Simulation summary

| crystal | space group | method | result |
|---|---|---|---|
| LiVF4 (lithium vanadium fluoride) | No. 13 | r²SCAN+U shifted to the HSE06 gap | refractive index n (λ → ∞) 1.53; electronic contribution to the dielectric constant 2.34; n(589 nm) 1.54; zero-frequency electronic birefringence Δn(0) 0.091; Δn at 589 nm 0.098; Abbe number (νd) 55 |
| NaBiH2F8 | P-1 | r²SCAN+rVV10 shifted to the HSE06 gap | refractive index n (λ → ∞) 1.48; electronic contribution to the dielectric constant 2.20; n(589 nm) 1.50; zero-frequency electronic birefringence Δn(0) 0.052; Δn at 589 nm 0.054; Abbe number (νd) 41 |
| Na2Pb3PuSe6 (sodium lead plutonium selenide) | No. 12 | r²SCAN+rVV10 shifted to the HSE06 gap | refractive index n (λ → ∞) 3.13; electronic contribution to the dielectric constant 9.81; n(589 nm) 3.00; zero-frequency electronic birefringence Δn(0) 0.277; Δn at 589 nm 0.151; direct absorption edge (α = 1 μm⁻¹) 1.06 eV |
| RbK2CrF6 (rubidium potassium chromium fluoride) | No. 14 | r²SCAN+U shifted to the HSE06 gap | refractive index n (λ → ∞) 1.43; electronic contribution to the dielectric constant 2.06; n(589 nm) 1.44; zero-frequency electronic birefringence Δn(0) 0.003; Δn at 589 nm 0.004; Abbe number (νd) 85 |